Simulation summary

- MoCr3Rh4 (space group I4/mmm, no. 139), (100)-oriented surface, film 5.6 angstroms in thickness: PBEsol+DMFT (remark: not the ground state) max. long-lived d moment (PM state) 3.811 μB, max. instantaneous d moment 4.004 μB
- AgPdCl4 (space group P-1): HSE06 hybrid DFT magnitude of the largest Ag magnetic moment within atomic spheres 0.39 μB, magnitude of the largest Cl magnetic moment within atomic spheres 0.12 μB
- YO(NO3) (space group Pcca, no. 54), (010)-oriented surface, outermost layer O, subsurface N, from the bulk band edges: r2SCAN+rVV10 valence band maximum below the vacuum level 8.3 eV
- NbPt12Al3 (space group P4/mmm, no. 123): r2SCAN meta-GGA N_4d(E_F) of Nb in states/(eV·Nb atom) 0.19, N_5d(E_F) of Pt in states/(eV·Pt atom) 0.55, N_3p(E_F) of Al in states/(eV·Al atom) 0.054
- C8H18N2O4 (space group P-1, no. 2): r2SCAN+rVV10 24 component of the elastic stiffness tensor in Voigt notation 1.0 GPa, 25 component of the elastic stiffness tensor in Voigt notation 1.0 GPa, 26 component of the elastic stiffness tensor in Voigt notation 0.6 GPa, 34 component of the elastic stiffness tensor in Voigt notation -2.6 GPa, 35 component of the elastic stiffness tensor in Voigt notation 0.6 GPa, 36 component of the elastic stiffness tensor in Voigt notation 1.0 GPa
- Li4GeSiO6 (space group C2, no. 5): r2SCAN meta-GGA E above hull 43 meV/atom, cohesive energy per atom 5.05 eV per atom, volumetric mass density 3.91 g/cm^3
- RbHg2BSe4 (space group I222, no. 23): r2SCAN+rVV10 shifted to the HSE06 gap static index of refraction (electronic only) 2.62, optical dielectric constant 6.88, RI at 589 nm 2.93, long-wavelength refractive-index anisotropy 0.536, birefringence at 589 nm 0.811, photon energy hν at the 1 per micron onset of direct absorption 1.83 eV
- Bi2IrO6 (space group Pc, no. 7), neutral O-site vacancy (V_O), 2a position, fractional coordinates 0.15, 0.01, 0.81, oxygen-rich environment: r2SCAN meta-GGA unrelaxed formation energy E_f 2.39 eV, change in net magnetic moment 0.0 μB
- non-crystalline La2O3, Mo on the La site (Mo_La), site-averaged value, E_F = E_v, elemental references Mo (bcc) and La (dhcp, ABAC stacking): r2SCAN meta-GGA (remark: the same calculation in HSE06 failed its lab check; a learned potential made the glass) formation energy of the +3 charge state -1.41 eV, formation energy of the +2 charge state 0.41 eV, formation energy of the +1 charge state 2.65 eV, formation energy of the 0 charge state 5.31 eV, formation energy of the -1 charge state 8.47 eV
- GeSb2Te4 (space group R3m, no. 160): r2SCAN+SOC (remark: The undoped crystal's own electrons and holes change the coefficient by 10 μV/K or more up to 10¹⁹ per cm³ at 300 K, up to 10²⁰ at 600 K and up to 10²⁰ at 900 K, and the second set's often at heavier doping and lower temperature too. Those values hang on the overlap, and on giving electrons and holes the same relaxation time. r2SCAN can close a real gap. HSE06 gives these bands no gap) Seebeck coefficient at zero doping and T = 300 K 12 uV/K, Seebeck coefficient at zero doping and T = 600 K 25 uV/K, Seebeck coefficient at zero doping and T = 900 K 22 uV/K
- Zr6Ru6OsAl (space group R-3), (3-2-12) surface: r2SCAN meta-GGA surface energy σ 2.4 J/m^2
- BeCo2O4 (space group Fd-3m, no. 227): HSEsol magnetization M 0.0 Bohr magnetons per atom
- AuGaSe2 (space group Pna21, no. 33), (010)-oriented surface, film 8.5 angstroms in thickness: DFT-LDA surface electron affinity 4.1 eV
- Ba5Pd2Bi (space group I4/mcm, no. 140): r2SCAN meta-GGA number of interstitial electrons per formula unit 0.06
- Li2Pt3Sb2 (space group R3m, no. 160): r2SCAN meta-GGA Im ε_inter at ħω = 3 eV 9.5, Im ε_inter at ħω = 5 eV 5.8
- MgGa2GeN4 (space group I-42m), -1% uniaxial strain along [001]: RS-DDH calculated VBM–CBM gap 3.7 eV